Calculated properties

Ag2CdSiTeSe3 [Cm]; a fit to the RPA's screening (on r2SCAN's bands); screening parameter: 1.19 Å⁻¹
MoTe3O12 [P-1]; a fit to the RPA's screening (on r2SCAN's bands); screening parameter: 1.39 Å⁻¹